DFT results

1. cubic HfVRu₂ [Fm3̄m]: DFT (r2SCAN) V spin moment magnitude (with SOC) 1.13 μ_B
2. orthorhombic Ta₂Co₃Ru₃ [Pmmm]: DFT (r2SCAN) Co spin moment magnitude (with SOC) 1.42 μ_B
3. orthorhombic Ti₃Ta₃B₄ [Amm2]: DFT (r2SCAN) Ti spin moment magnitude (with SOC) 0.15 μ_B, net spin magnetic moment including spin–orbit interaction 0.86 μB per formula unit
4. tetragonal ZrMnPt₂ [I4/mmm]: DFT (r2SCAN) Mn spin moment magnitude (with SOC) 4.09 μ_B
5. cubic Rb₂NaWF₆ [Fm3̄m]: r2SCAN+U W spin moment magnitude (with SOC) 1.48 μ_B, net spin magnetic moment including spin–orbit interaction 2.96 μB per formula unit
6. Hf4FeRu3 [Pmmm]: DFT (r2SCAN) Fe spin moment magnitude (with SOC) 1.08 μ_B
7. triclinic YbSe₄Cl₆ [P1̄]: r2SCAN+rVV10 Yb spin moment magnitude (with SOC) 0.63 μ_B
8. monoclinic MnFeSb₆ [C2/m]: r2SCAN+rVV10 Mn spin moment magnitude (with SOC) 3.42 μ_B, Fe spin moment magnitude (with SOC) 0.30 μ_B, net spin magnetic moment including spin–orbit interaction 3.01 μB per formula unit
9. triclinic AgCuNp₂O₈ [P1̄]: DFT (r2SCAN) Ag spin moment magnitude (with SOC) 0.38 μ_B, Cu spin moment magnitude (with SOC) 0.64 μ_B, Np spin moment magnitude (with SOC) 0.89 μ_B
10. hexagonal TiAuAl [P6₃/mmc]: DFT (r2SCAN) Ti spin moment magnitude (with SOC) 0.79 μ_B
11. Tl3SrMn2Cl9 [P-3m1]: r2SCAN+U+rVV10 Mn spin moment magnitude (with SOC) 4.42 μ_B
12. monoclinic K₃CeNp₂Te₆ [C2/m]: r2SCAN+rVV10 Ce spin moment magnitude (with SOC) 1.06 μ_B, Np spin moment magnitude (with SOC) 3.71 μ_B, net spin magnetic moment including spin–orbit interaction 8.76 μB per formula unit